First-principles data

According to PET-OMat-S (machine-learned potential), the (010) surface of TiTaAl2C4 [C2/m] (6.2 Å film) has a γ_surf of 2.39 J m⁻².
At the PBEsol level, the rubidium lanthanum tin bromide RbLaSnBr6 [P312] (under biaxial strain of +2% in the (11-20) plane) shows a frequency of the lowest Γ-point optical mode (negative values denote imaginary frequencies) of 16.22 cm-1, an average ε_∞ of 3.377 and a long-wavelength index of refraction (isotropic average) of 1.838.
At the r2SCAN level, the tantalum nitride Ta5N6 [P63/mcm] shows a formation enthalpy of -1.31 eV per atom.
In experiments on unstrained Cs2AgBiCl6 (double perovskite, Fm-3m), the band gap is 2.77 eV. At the HSE06 level, Cs2AgBiCl6 double perovskite [Fm-3m] (-2.25% biaxial strain in the (001) plane, other dimensions held) shows a calculated band gap E_g of 2.77 eV.
According to r2SCAN+U, BiFe2O5 [Pbam] has a largest atomic magnetic moment of 3.89 μB, a μ_0M of 0.00 T, an unsigned degree of spin polarisation at E_F of 0.00 % and an energy change from FM to the most stable non-FM ordering of -119 meV per magnetic atom.
At the r2SCAN level, the La-Cu-Ga compound La3Cu3Ga2 [Cmcm] shows a mean atoms-in-molecules (AIM) charge on La of 1.28 e, a mean atoms-in-molecules (AIM) charge on Cu of -0.81 e and a mean atoms-in-molecules (AIM) charge on Ga of -0.70 e.
At the r2SCAN level, D019 Zr3Al shows a mean atoms-in-molecules (AIM) charge on Zr of 0.40 e and a mean atoms-in-molecules (AIM) charge on Al of -1.19 e.
At the r2SCAN level, ZnP2N4 [R-3] shows an energy spacing of the two uppermost valence bands of 0.12 eV.
At the r2SCAN level, the Ta-Pt compound TaPt [Cmcm] (under biaxial strain of +1.5% in the (010) plane) shows a frequency of the lowest Γ-point optical mode (negative values denote imaginary frequencies) of 77.47 cm-1.
At the HSE06 level, KCuCl2F [I4/mcm] shows a largest absolute integrated magnetization in any Cu atomic sphere of 0.74 μB.
At the r2SCAN+rVV10 level, C11H13N3O9Zn [P-1] shows a calculated minimum vertical gap between the valence and conduction bands of 3.70 eV.
According to r2SCAN, the Nb-V-Zn compound Nb2VZn [P4/mmm] has a niobium electric field gradient (V_zz) of 4.23 ×10²¹ V/m², a quadrupole asymmetry parameter for niobium of 0.00, an absolute value of eQV_zz/h at the niobium nucleus of 32.7 MHz, a highest NQR transition frequency for Nb of 5.45 MHz, a vanadium electric field gradient (V_zz) of 1.59 ×10²¹ V/m² and a quadrupole asymmetry parameter for vanadium of 0.00.
According to MACE-MPA-0 (machine-learned potential), Na2BiIO6 [Fm-3m] has a mean atomic volume of 14.8 Å3/atom.
At the r2SCAN level, the titanium vanadium carbide TiV3C [Pnma] shows a titanium electric field gradient (V_zz) of 1.26 ×10²¹ V/m², a quadrupole asymmetry parameter for titanium of 0.37, an absolute value of eQV_zz/h at the titanium nucleus of 7.52 MHz, a highest NQR transition frequency for Ti of 1.59 MHz, a carbon electric field gradient (V_zz) of 0.44 ×10²¹ V/m² and a quadrupole asymmetry parameter for carbon of 0.22.
According to r2SCAN, the barium calcium iodide BaCa2I6 [R-3m] has an electron effective mass of 0.90 m_e.
According to r2SCAN, CsRb2InBrCl3 [Pm] has a mean atomic volume of 38.4 Å3/atom.